DFT results

Task: estimate the the study of doping limits (r²SCAN, against HSE06's band edges) result for ordered BeGe₀.₅Si₀.₅N₂ (No. 82).
Answer: n-type doping limit below the conduction-band bottom 1.28 eV, p-type doping limit above the valence-band top 1.38 eV and higher doping limit 1.38 eV

Q: What does the study of doping limits (r²SCAN, against HSE06's band edges) give for CsNd₂CuS₄ (No. 63)?
A: The n-type doping limit below the conduction-band bottom is -0.03 eV and the p-type doping limit above the valence-band top is -0.25 eV.

Task: estimate the the study of doping limits (r²SCAN, against HSE06's band edges) result for Cu₂ZnIn₂S₅ (No. 8).
Answer: n-type doping limit below the conduction-band bottom 0.20 eV and p-type doping limit above the valence-band top 0.12 eV

Q: What does the study of doping limits (r²SCAN+rVV10, against HSE06's band edges) give for AgIn₂PSe₂ (No. 119)?
A: The n-type doping limit below the conduction-band bottom is -0.115 eV and the p-type doping limit above the valence-band top is 0.44 eV.

Q: What does the study of doping limits (r²SCAN, against HSE06's band edges) give for ordered Ba₀.₂₅Sr₀.₇₅O (No. 221)?
A: The n-type doping limit below the conduction-band bottom is 0.04 eV and the p-type doping limit above the valence-band top is 0.00 eV.

Task: estimate the the study of doping limits (r²SCAN, against HSE06's band edges) result for SrYGa₃O₇ (No. 35).
Answer: n-type doping limit below the conduction-band bottom 1.66 eV

Task: estimate the the study of doping limits (r²SCAN+rVV10, against HSE06's band edges) result for Ag2HgSnSe4 (Pmn21).
Answer: n-type doping limit below the conduction-band bottom -0.22 eV and p-type doping limit above the valence-band top 0.17 eV

Q: What does the study of doping limits (r²SCAN, against HSE06's band edges) give for Cd2Si2AsP3 (C2)?
A: The n-type doping limit below the conduction-band bottom is 0.01 eV, the p-type doping limit above the valence-band top is -0.04 eV and the higher doping limit is 0.01 eV.

Task: estimate the the study of doping limits (r²SCAN, against HSE06's band edges) result for ordered Al₂CSe₀.₅S₀.₅ (No. 82).
Answer: n-type doping limit below the conduction-band bottom -0.89 eV, p-type doping limit above the valence-band top 1.12 eV and lower doping limit -0.89 eV

Q: What does the study of doping limits (r²SCAN, against HSE06's band edges) give for CuGe₁₂Si₁₆P₃ (No. 1)?
A: The n-type doping limit below the conduction-band bottom is 1.09 eV, the p-type doping limit above the valence-band top is 0.38 eV and the lower doping limit is 0.38 eV.